DFT results

- GaAgCs₂Cl₆(110) surface (Fm3̄m), 14.3 Å slab: DFT-r2SCAN surface electron affinity 4.80 eV